Simulation summary

compound & space group & case & method & surface energy γ [J/m2] \\
\hline
monoclinic MgAg₂SiS₄ & Pc, no. 7 & (102̄) slab & r2SCAN+rVV10 & 0.60 \\